Computed values

At the DFT-LDA level, Zr2CO (space group No. 166) (at 4 GPa) shows a computed band gap of 0.00 eV.
At the HSE06 hybrid DFT level, Gd3YC2Te2 (space group No. 156) shows a computed band gap of 0.00 eV.
At the HSE06 hybrid DFT level, C4H6Cl2N2OV (space group No. 2) shows a computed band gap of 4.10 eV.
When B2S3 (phase not stated) is measured, the band gap is 3.7 eV. At the HSE06+D3 level, B2S3 (space group Cmc21) shows a computed band gap of 1.34 eV.
At the HSE06 hybrid DFT level, C9H10N2O (space group No. 2) shows a computed band gap of 3.81 eV.
At the r2SCAN+U level, BaLaMnF7 (space group No. 14) shows a computed band gap of 4.78 eV.
At the HSE06+D3 level, Y2CoSnO6 (space group No. 14) shows a computed band gap of 3.56 eV.
According to r2SCAN meta-GGA, BaRh2In2 (space group No. 12) has a computed band gap of 0.00 eV.
When unstrained Se (hexagonal, P3121) is measured, the band gap is 1.79 eV (polycrystal, 298 K, indirect, from fit to absorption edge, photovoltaic absorption edge). At the DFT-LDA level, t-elemental selenium (+0.75% uniaxial strain along [1-100]) shows a computed band gap of 1.18 eV.
At the r2SCAN+rVV10 level, NiAg2Sn3 (space group P63/mmc) shows a computed band gap of 0.00 eV.
According to HISS, NiCu5 (space group Cmmm) (at 10 GPa) has a computed band gap of 0.00 eV.
According to HSE06 hybrid DFT, Bi2In2Se5 (space group No. 164) has a computed band gap of 0.00 eV.
At the HSE06 hybrid DFT level, CsPbAs (space group No. 160) shows a computed band gap of 0.75 eV.
According to DFT-LDA, Mg2CdZnO4 (space group P-4m2) has a computed band gap of 1.33 eV.
At the r2SCAN meta-GGA level, NpNi4Pt (space group No. 216) shows a computed band gap of 0.00 eV.
According to HSE06 hybrid DFT, SrV2O5 (space group Pmmn) has a computed band gap of 3.28 eV.